Calculated properties

We ran a learned potential, harmonic, at constant volume, on a structure that the potential relaxed and DFT didn't on ordered Cs₀.₅K₀.₅TaS₃ (P1) (element: K) and found that its harmonic heat capacity at 298 K by a learned potential is 114.0 J/(mol K).
When CuSr₂O₃ (Immm) is calculated with DFT-PBEsol, the minimum optical phonon frequency ω_min at the Γ point (imaginary modes negative) is 119.8 1/cm, the isotropically averaged linear thermal expansion coefficient (TEC) at 300 K is 12.21 10⁻⁶/K, the mode-averaged Grüneisen parameter at T = 300 K is 1.530, the constant-pressure heat capacity at 300 K is 132.24 J/(mol K) and the 298.15 K entropy is 148.62 J/(mol K).